formula, space group, case, method, remark, result
As2S2Te, R-3m, -, r2SCAN+rVV10, -, magnetic moment 0.00 μB/atom
AuS2Sb2, P2_1/m, -, r2SCAN + spin-orbit coupling, "The undoped crystal's own electrons and holes change the coefficient by 10 μV/K or more up to 10²¹ per cm³ at 300 K, up to 10²¹ at 600 K and up to 10²¹ at 900 K, and the second set's often at heavier doping and lower temperature too. Those values hang on the overlap, and on giving electrons and holes the same relaxation time. r2SCAN can close a real gap. HSE06 gives these bands no gap", "undoped conductivity over relaxation time (best conducting, 300 K) 270 ×10¹⁸ per Ω m s; undoped conductivity over relaxation time (best conducting, 600 K) 280 ×10¹⁸ per Ω m s; undoped conductivity over relaxation time (best conducting, 900 K) 280 ×10¹⁸ per Ω m s; undoped conductivity over relaxation time (second, 300 K) 62 ×10¹⁸ per Ω m s; undoped conductivity over relaxation time (second, 600 K) 63 ×10¹⁸ per Ω m s; undoped conductivity over relaxation time (second, 900 K) 63 ×10¹⁸ per Ω m s"
Cl8Sn2TiTl, P-1, -, r2SCAN+U+rVV10 shifted to the HSE06 gap, -, refractive index at long wavelengths 2.07; electronic permittivity 4.30; refractive index at 589 nm 2.15; birefringence at long wavelengths 0.114; birefringence at 589 nm 0.137; onset of direct absorption at 1 per μm 3.44 eV
C14H20Cl4N2O4U, P-1, -, r2SCAN+rVV10, -, bulk over shear modulus 2.45; longitudinal sound speed 3.23 km/s; transverse sound speed 1.66 km/s; mean sound speed 1.86 km/s; Debye temperature 250 K; minimum lattice thermal conductivity 0.74 W/(m K)
Ge2Hf5N4, P-6m2, -, DFT-r2SCAN, -, formation energy -1.42 eV/atom
CePt3B, P4mm, -, DFT-r2SCAN, -, states at the Fermi level per eV per atom of its element (Ce 5d) 0.21; states at the Fermi level per eV per atom of its element (Ce 4f) 1.59; states at the Fermi level per eV per atom of its element (Pt 5d) 0.081; states at the Fermi level per eV per atom of its element (B 2p) 0.11
MoNbS4, -, 2D slab, DFT-r2SCAN, -, mean distance to the nearest neighbour 2.420 Å; height between the outermost atoms 3.081 Å; lattice constant a 5.676 Å; lattice constant b 6.560 Å; mean distance from the Nb site to its 6 nearest neighbours 2.463 Å
Ta2Ru3, I4/mmm, -, DFT-r2SCAN, -, resistivity times mean free path along worst axis 38.0 ×10⁻¹⁶ Ω m²; spin polarisation of current -6 %
La2Ir3Sb4, Pnma, "(001) surface, ending in Sb (out of IrSb) over half a plane of La, Ir (out of IrSb), Sb, La, IrSb2, Ir, Ir, IrSb2, La, Sb, IrSb, 2 La, IrSb and Sb", DFT-r2SCAN, -, surface energy 1.14 J/m2
Cu2V3, I4/mmm, -, DFT-r2SCAN, -, resistivity times mean free path along worst axis 23.7 ×10⁻¹⁶ Ω m²
P-4m2 InGaAs2(112) [zincblende (110)] on Pnma AlO2H(100), -, -, r2SCAN+rVV10 with HSE06 band edges, -, valence offset (film less substrate) 3.57 eV; conduction offset (film less substrate) -3.72 eV
ILaO4Y2, P4/mmm, -, mBEEF, doubtful, hole mass (harmonic mean over directions) 1.604 m_e